DFT results

Crystal  Symmetry  Method  Remark  Total spin moment [μB per formula unit]
AlRu2Fe2Si3  Pn-3m  DFT-r2SCAN  -  0.00
Bi2NiLa  P4/nmm  DFT-r2SCAN  -  0.00
TcAl7In8Cu16S32  P-4  r²SCANh  -  0.00
NiSO4·H2O  C2/c  revTPSS  in its own antiferromagnetic order  0.00
ZrCoAl  Pnma  DFT-r2SCAN  -  0.00
UGe2  Cmmm  r²SCAN+SOC  other calculations of this phase find no net moment  1.95
ZnZrN2  Pna21  DFT-r2SCAN  -  0.00
Na2AuCoO4  Pm  DFT-PBEsol  -  0.00
FeIrPt6  I4/mmm  DFT-PBEsol  other calculations of this phase find no net moment  4.39
WN18  P-3  HSE06+D3  -  0.00
ZnB2P2S  Cc  r²SCANh  -  0.00
YNa3Br6  R-3  r²SCAN+rVV10  -  0.00
Sc6Zn5  Immm  DFT-r2SCAN  -  0.00
Th2RbSe6  Immm  HSEsol  -  0.00
Zr2AsTe  P63/mmc  DFT-r2SCAN  -  0.00
HgLi3  Fm-3m  DFT-r2SCAN  -  0.00
Ca2Mn4N2AsP  Amm2  AM05  not the ground state  4.21
BiCd2Te4  R-3m  r²SCAN+rVV10  -  0.00
Al3CuNb2  P63/mmc  DFT-r2SCAN  -  0.00
ZrCrRh2  Pmmm  DFT-r2SCAN  -  0.00
RhKTe2  R-3m  r²SCAN+rVV10  -  0.00
Nb8Ca4Sr2BaKO24  Pmmm  DFT-r2SCAN  -  0.00
ScTe  P-6m2  r²SCAN+rVV10  -  0.9
cubic YOF  F-43m  DFT-r2SCAN  -  0.00
Tl2Te3O7  P-1  r²SCAN+rVV10  -  0.00
Al3Hf3N  Fd-3m  DFT-r2SCAN  -  0.00
Ca2Ge7O16  P-4b2  DFT-HSE06  -  0.00
Ti2O3  Immm  r²SCAN+rVV10  -  0.00
LiYFeF6  Cc  DFT-r2SCAN  another spin order may be lower  4.00
Mg4NaAs3  R-3m  DFT-r2SCAN  -  0.00
VHfO4  P21/c  DFT-PBE  -  1.00
WVC2  R3m  DFT-r2SCAN  the magnetic order is undecided  0.11